{"formula": "L12 Ag3Mg", "sg": "Pm-3m, cubic", "xc": "MACE-MPA-0 (machine-learned potential)", "volume of the conventional unit cell [Å³]": 72.38, "number of formula units Z": 1}
{"formula": "NaMnCrI6", "sg": "R3, rhombohedral", "xc": "DFT (r2SCAN)", "volume of the conventional unit cell (hexagonal axes, 27 atoms) [Å³]": 924.2, "volume per atom [Å³]": 34.23}
{"formula": "germanium carbide", "sg": "P-6m2, hexagonal", "xc": "DFT (PBEsol)", "volume of the conventional unit cell (Z = 2) [Å³]": 48.86}
{"formula": "bismuth trioxide", "sg": "P-1, triclinic", "xc": "DFT (r2SCAN)", "volume of the conventional unit cell (20 atoms) [Å³]": 360.4, "volume per atom [Å³]": 18.02}
{"formula": "MgCo2SiC", "sg": "Cmcm, orthorhombic", "xc": "DFT (r2SCAN)", "volume of the conventional unit cell (Z = 4) [Å³]": 236.2}
{"formula": "Ca2BiNbO6", "sg": "C2/m, monoclinic", "xc": "DFT (PBEsol)", "volume of the conventional unit cell [Å³]": 275.4, "number of formula units Z": 2, "volume per atom [Å³]": 13.77}
{"formula": "MgZn3Se4", "sg": "P-43m, cubic", "xc": "r2SCAN+rVV10", "volume of the conventional unit cell [Å³]": 186.6, "number of formula units Z": 1}
{"formula": "InAlGaNAs2", "sg": "P1", "xc": "DFT (PBEsol)", "volume of the conventional unit cell (Z = 1) [Å³]": 117.9}
{"formula": "Na3AgCl3Br", "sg": "Pm-3m, cubic", "xc": "r2SCAN0", "volume of the conventional unit cell [Å³]": 181.5, "number of formula units Z": 1, "volume per atom [Å³]": 22.69}
{"formula": "PdBi2", "sg": "Pnnm, orthorhombic", "xc": "DFT (r2SCAN)", "volume of the conventional unit cell (Z = 2) [Å³]": 160.3}
{"formula": "CaLu4ON4", "sg": "I4/mmm", "xc": "DFT (r2SCAN)", "volume of the conventional unit cell [Å³]": 802.8, "number of atoms in the cell": 60, "volume per atom [Å³]": 13.38}
{"formula": "R8 germanium", "xc": "Tersoff (force field)", "volume of the conventional unit cell (hexagonal axes, 24 atoms) [Å³]": 502.1, "volume per atom [Å³]": 20.92}
{"formula": "calcium gallium sulfide", "sg": "I422, tetragonal", "xc": "MACE-MPA-0 (machine-learned potential)", "volume of the conventional unit cell (Z = 2) [Å³]": 314.3}
{"formula": "Al2AsP", "sg": "P-4m2, tetragonal", "xc": "GFN1-xTB (tight binding)", "volume of the conventional unit cell [Å³]": 85.74, "number of formula units Z": 1}
{"formula": "Li2Cu2O3", "sg": "C2/c", "xc": "DFT (r2SCAN)", "volume of the conventional unit cell (Z = 4) [Å³]": 276.4}
{"formula": "InPS4", "sg": "I-4, tetragonal", "xc": "AM05", "volume of the conventional unit cell [Å³]": 301.9, "number of formula units Z": 2}
{"formula": "W3S4Se2", "sg": "Cm, monoclinic", "xc": "PBE+D3(BJ)", "volume of the conventional unit cell [Å³]": 327.3, "number of atoms in the cell": 18}
{"formula": "TlAsS2", "sg": "P21/c", "xc": "BLYP", "remark": "it relaxed far from the starting structure", "volume of the conventional unit cell [Å³]": 1172, "number of formula units Z": 8}
{"formula": "Sc2CF2 MXene", "sg": "P-3m1", "xc": "DFT (PBEsol)", "volume of the conventional unit cell (5 atoms) [Å³]": 64.05}
{"formula": "V2MoCr", "sg": "Imm2, orthorhombic", "xc": "DFT (r2SCAN)", "volume of the conventional unit cell [Å³]": 107.8, "number of atoms in the cell": 8}
{"formula": "ordered Sr0.5Ca0.5SnTe0.5S1.5", "sg": "Pm, monoclinic", "xc": "DFT (PBEsol)", "volume of the conventional unit cell [Å³]": 216.1, "number of atoms in the cell": 8, "volume per atom [Å³]": 27.02}
{"formula": "CsBrCl4", "sg": "P63/mmc, hexagonal", "xc": "DFT (r2SCAN)", "volume of the conventional unit cell [Å³]": 419.5, "number of formula units Z": 2, "volume per atom [Å³]": 34.96}
{"formula": "TiWMo2Si8", "sg": "I-4m2, tetragonal", "xc": "PET-OMAD-S (machine-learned potential)", "volume of the conventional unit cell [Å³]": 321.9, "number of formula units Z": 2}
{"formula": "LaScZnIn", "sg": "P42/mmc, tetragonal", "xc": "HISS", "volume of the conventional unit cell (Z = 2) [Å³]": 204.1, "volume per atom [Å³]": 25.51}